Computed values

* glassy AlSiOxNy (Al:Si = 54:46, O:N = 51:49): r2SCAN (remark: a learned potential made the glass) static dielectric constant 7.89
* amorphous Si53Al47 oxynitride with 18% N: r2SCAN (remark: a learned potential made the glass) static dielectric constant 6.945
* glassy Ge0.36As0.29Te0.35: r2SCAN (remark: a learned potential made the glass) static dielectric constant 23.6
* amorphous Ge29Sn27In23Zn21 oxide: r2SCAN (remark: a learned potential made the glass) static dielectric constant 13.262
* glassy Si0.09As0.2Te0.41Se0.3: r2SCAN (remark: a learned potential made the glass) static dielectric constant 16.453
* glassy Zr0.61Hf0.39Ox: r2SCAN (remark: a learned potential made the glass) static dielectric constant 21.067
* amorphous Si26Se74: r2SCAN (remark: a learned potential made the glass) static dielectric constant 5.83
* glassy Ge0.27Te0.31Se0.2S0.22: r2SCAN (remark: a learned potential made the glass) static dielectric constant 11.614
* glassy Ta0.6Si0.4O2.3: r2SCAN (remark: a learned potential made the glass) static dielectric constant 10.538
* glassy La0.44Ta0.25Si0.21Hf0.1O1.905: r2SCAN (remark: a learned potential made the glass) static dielectric constant 18.117
* glassy Ga0.21As0.43Se0.09S0.27: r2SCAN (remark: a learned potential made the glass) static dielectric constant 12.158
* amorphous Si40B34Al26 oxide: r2SCAN (remark: a learned potential made the glass) static dielectric constant 3.993
* glassy In0.75Hf0.25O1.625: r2SCAN (remark: a learned potential made the glass) static dielectric constant 17.363
* glassy Ge0.1Sb0.35Se0.55: r2SCAN (remark: a learned potential made the glass) static dielectric constant 23.874